| compound | symmetry | functional | result |
|---|---|---|---|
| cubic RuBe2H6 | Fm-3m | r2SCAN | conventional cell volume (Z = 4) 219.8 Å³ |
| B1 LaN | - | r2SCAN | conventional cell volume (Z = 4) 148.9 Å³ |
| orthorhombic BaGeOF4 | Pbcm | r2SCAN | conventional cell volume 377.7 Å³; number of atoms in the cell 28; volume per atom 13.49 Å³ |
| monoclinic Mg2AsP3 | C2 | PBEsol | conventional cell volume 260.7 Å³; number of formula units Z 2 |